Formula	Space group	System	Theory	Remark	Surface ionisation potential from a semi-local functional [eV]	Surface electron affinity at the semilocal level [eV]
wolframite InTaO4	P2/c	(001) surface	r2SCAN+rVV10	-	7.61	3.32
MgMnF5 (001)	#15	-	r2SCAN+rVV10	the crystal distorts in a learned potential	7.37	6.63